DFT results

## scheelite-type strontium molybdate [I4_1/a]
DFT (r2SCAN) results
temperature coefficient of the valence band edge at 300 K (fixed lattice): 0.58 meV/K
shift of the valence band top due to zero-point vibrations in a fixed cell: 306 meV
VB edge energy shift ΔEv at 300 K excluding lattice expansion: 413 meV

## CaSnO3 [Cmcm]
DFT (r2SCAN) results
temperature coefficient of the valence band edge at 300 K (fixed lattice): 0.52 meV/K
shift of the valence band top due to zero-point vibrations in a fixed cell: 345 meV
VB edge energy shift ΔEv at 300 K excluding lattice expansion: 428 meV

## Lu6WO12 [R-3]
DFT (r2SCAN) results
temperature coefficient of the valence band edge at 300 K (fixed lattice): 0.66 meV/K
shift of the valence band top due to zero-point vibrations in a fixed cell: 321 meV
VB edge energy shift ΔEv at 300 K excluding lattice expansion: 450 meV

## InGeS3 [P-31m]
DFT (r2SCAN) results
temperature coefficient of the valence band edge at 300 K (fixed lattice): 0.26 meV/K
shift of the valence band top due to zero-point vibrations in a fixed cell: 86 meV
VB edge energy shift ΔEv at 300 K excluding lattice expansion: 136 meV

## AuP [Imma]
DFT (r2SCAN) results
temperature coefficient of the valence band edge at 300 K (fixed lattice): 0.38 meV/K
shift of the valence band top due to zero-point vibrations in a fixed cell: 40 meV
VB edge energy shift ΔEv at 300 K excluding lattice expansion: 130 meV